Calculations on TiFe2Ga (Fm-3m) with MACE-MPA-0 (machine-learned potential) yield a unit-cell volume (16 atoms) of 199.8 Å³.
With PET-OMat-S (machine-learned potential), we obtain for ZrSiC<sub>2</sub> (P3m1) a unit cell volume (Z = 2) of 107.8 Å³.